DFT results

PdAu5In2 (Pbam) by DFT-r2SCAN (remark: metallic, and in good metals electrons carry most of the heat) -> K/μ 7.67, longitudinal acoustic velocity 3.22 km/s, transverse sound velocity 1.07 km/s, average acoustic velocity 1.22 km/s, Debye temperature TD 139 K, glass limit of κ_lat 0.44 W/(m·K)
NbAlCo4 (F-43m) by DFT-PBEsol -> density 8.357 g/cm^3, average distance from each atom to its closest neighbor 2.440 Å, a-axis lattice constant 6.563 Å, average distance from the Al site to its 16 nearest neighbors 2.749 Å
bilayer with PbFI on top of WSe2 by r2SCAN+rVV10 with HSE06 band edges (remark: this method failed a lab check: barrier for holes) -> valence band lineup (WSe2 measured from PbFI) 1.72 eV
La4N2Te2S (C2/m), temp. 600 K by r2SCAN+rVV10 -> cutoff frequency for 50% of the phonon heat transport in 100 nm grains 63 cm-1, cutoff frequency for 90% of the phonon heat transport in 100 nm grains 372 cm-1
double perovskite NaCa2IO6 by r2SCAN+rVV10 -> shear modulus of elasticity 54 GPa, Young's modulus E 135 GPa
NbW(110) slab (Amm2), 8.3 Å thin film by DFT-PBEsol -> surface energy γ 3.3 J/m2
Na2SiO2(OH)2·4H2O (P-1), V_O defect, 2i site, fractional coordinates 0.38, 0.15, 0.16, growth regime where this defect forms most readily by r2SCAN+rVV10 with HSE06 band edges (remark: further charges may be stable) -> formation energy at the VBM for charge state +1 0.98 eV, formation energy at the VBM for charge state 0 2.41 eV
Ra2EuMoO6 (Fm-3m) by DFT-HSE06 -> calculated VBM–CBM gap 0.0 eV
Y2CoGa (P2_1/m) by DFT-r2SCAN -> E_form -0.3 eV per atom
Cs2Mn3S4 (Ibam), temp. 300 K by r2SCAN+rVV10 -> cutoff frequency for 50% of the phonon heat transport in 100 nm grains 47 cm-1, cutoff frequency for 90% of the phonon heat transport in 100 nm grains 145 cm-1
monoclinic V2O5(001) with a face-centered cubic Rh(111) overlayer by r2SCAN+rVV10 with HSE06 band edges (remark: this method failed a lab check: a barrier's change between two metals on one substrate) -> electron injection barrier 0.33 eV, hole injection barrier 2.50 eV
PdAu (C2/m) by DFT-r2SCAN -> mean net atomic charge of Pd from Bader analysis 0.07 e, mean net atomic charge of Au from Bader analysis -0.07 e
Dy5Ga3 (I4/mcm) by DFT-r2SCAN -> electron occupation of the 5d subshell per dysprosium atom 2.0, EF-referenced center of mass of the occupied Dy 5d partial DOS -1.61 eV, electron occupation of the 4s subshell per gallium atom 1.1, EF-referenced center of mass of the occupied Ga 4s partial DOS -6.28 eV, electron occupation of the 4p subshell per gallium atom 2.5, EF-referenced center of mass of the occupied Ga 4p partial DOS -1.69 eV
BiSc2WO8 (Cmmm) by DFT-r2SCAN -> Im ε_inter at ħω = 0.5 eV 0.00, Im ε_inter at ħω = 0.75 eV 0.00, Im ε_inter at ħω = 1 eV 0.00, Im ε_inter at ħω = 1.25 eV 0.01, Im ε_inter at ħω = 1.5 eV 0.05, Im ε_inter at ħω = 2 eV 0.68
Zn5Se2Te3(100) slab (Imm2), 8.3 Å thin film by HSE12+SOC -> calculated VBM–CBM gap 2.9 eV
W2Mo2CrC5 (Amm2), -3% biaxial strain in the (001) plane by DFT-PBEsol -> volume 9 Å3/atom
La4GaSbO (Cmcm) by r2SCAN+rVV10 -> volume 28 Å3/atom
ZrTi2Ni2Pd2As4 (Pm) by r2SCAN with spin–orbit coupling (remark: The undoped crystal's own electrons and holes change the coefficient by 10 μV/K or more up to 10²⁰ per cm³ at 300 K, up to 10²¹ at 600 K and up to 10²¹ at 900 K, and the second set's often at heavier doping and lower temperature too. Those values, of which some even have their sign reversed, hang on the overlap, and on giving electrons and holes the same relaxation time. r2SCAN can close a real gap) -> σ/τ (no doping, third principal direction, T = 300 K) 9.6 ×10¹⁸ per Ω m s, σ/τ (no doping, third principal direction, T = 600 K) 11 ×10¹⁸ per Ω m s, σ/τ (no doping, third principal direction, T = 900 K) 13 ×10¹⁸ per Ω m s
Sc2Ni6Si(0001) slab (P-3m1), 5.3 Å thin film by DFT-HSE06 -> near-Fermi-level density of states (DOS, window half-width ≈ 0.2 eV) 0.465 states/eV per atom
Ba4SnS5 (I4) by DFT-r2SCAN -> refractive index n⊥ for polarisation normal to c 2.317, n (E ∥ c) 2.266
BaMgAg2 (R-3m) by DFT-r2SCAN -> magnitude of the Mg quadrupole coupling constant 11.6 MHz, maximum magnesium nuclear quadrupole resonance (NQR) frequency 3.49 MHz, principal EFG component Vzz at the Ag site 9.83 ×10²¹ V/m², (Vxx − Vyy)/Vzz at the Ag site 0.00
NbVSn (I4mm) by DFT-r2SCAN -> Fermi-level density of states 0.43 per eV per atom
RuO2F2 (P4_12_12) by DFT-r2SCAN -> Fermi-level density of states 0.35 per eV per atom
HfTiCu (P4/nmm), (001) surface, 10.6 Å film by PET-MAD-S 1.6 (machine-learned potential) -> surface energy γ 2.5 J/m2
La4In2O (I4/mmm) by MACE-MPA-0 (machine-learned potential) -> VRH shear modulus G 20.88 GPa, modulus of elasticity (Hill average) 55.18 GPa, second-order elastic constant C11 86.82 GPa, second-order elastic constant C12 36.70 GPa, second-order elastic constant C13 35.06 GPa, second-order elastic constant C33 77.91 GPa
orthorhombic BeSiN2 (Pna21) by PET-OMAD, Reuss's bound at 300 K, on a structure that the potential relaxed and DFT didn't -> K0 213 GPa
Rb2PbCl6 (Fm-3m), hole transport by r2SCAN with spin–orbit coupling -> S at carrier concentration 1e+18 cm⁻³ and T = 900 K 823 μV K⁻¹, S at carrier concentration 1e+19 cm⁻³ and T = 900 K 630 μV K⁻¹, S at carrier concentration 1e+20 cm⁻³ and T = 900 K 432 μV K⁻¹, S at carrier concentration 1e+21 cm⁻³ and T = 900 K 235 μV K⁻¹
U2(C2O4)F6·2H2O (C2/c), temp. 300 K by r2SCAN+U -> lattice thermal conductivity along the a axis within a single 100 nm grain 1.7 W/(m·K), intragrain lattice thermal conductivity along c for a grain size of 100 nm 2.2 W/(m·K)
Y4SiGeTe2 (Imma), Imma order with 62% unlike pairs by PET-OMAD-S (machine-learned potential) -> K0 60 GPa
BaIn(AsO4)2 (C2/m) by DFT-r2SCAN -> Js 0.062 T, Fermi-level spin polarization -98 %
RbCu2TaSe4 (I-4m2) by r2SCAN+rVV10 -> calculated VBM–CBM gap 2.0 eV
RaSrHfZrO6 (P2_1/m) by DFT-r2SCAN -> magnitude of the Zr quadrupole coupling constant 2.15 MHz, maximum zirconium nuclear quadrupole resonance (NQR) frequency 0.641 MHz